At the BEEF-vdW level, Ag2ZnSiS2TeSe (Cm) shows a conventional cell volume of 399.5 Å³, a number of atoms in the cell of 16 and a volume per atom of 24.97 Å³. According to r2SCAN+rVV10, SnC2N2Se2 (P-1) has a unit cell volume (14 atoms) of 294.1 Å³. At the r2SCAN+D3(BJ) level, Mo3TaS7Te (Pm) shows a unit cell volume (12 atoms) of 229.8 Å³ and a volume per atom of 19.15 Å³. At the r2SCAN+rVV10 level, PtSBr2 (P-1) shows a cell volume (8 atoms) of 203.7 Å³. According to r²SCAN, HfFe (Fd-3m) has a volume of the unit cell (Z = 48) of 1585 Å³. According to r²SCAN, CaTiO3 (I4/m) has a volume of the unit cell of 565.7 Å³ and a number of atoms in the cell of 40. According to r²SCAN, LiGeBO4 (I-4) has a volume of the conventional unit cell (14 atoms) of 139.7 Å³. According to r²SCAN, MnAl3 (Pm-3m) has a cell volume of 59.16 Å³ and a number of atoms in the cell of 4. According to r²SCAN, Fe3Al2B2 (P2/m) has a cell volume V of 138.7 Å³, a number of atoms in the cell of 14 and a volume per atom of 9.910 Å³. According to PET-OMat-S (machine-learned potential), Zr4CdAlC2 (P-6m2) has a conventional cell volume of 143.6 Å³ and a number of formula units Z of 1. According to HSE12, Pb2WO5 (C2/c) has a unit-cell volume (Z = 4) of 481.2 Å³. According to PBEsol, TlTaF6 (R-3) has a volume of the conventional unit cell (hexagonal axes) of 549.1 Å³ and a number of atoms in the cell of 24.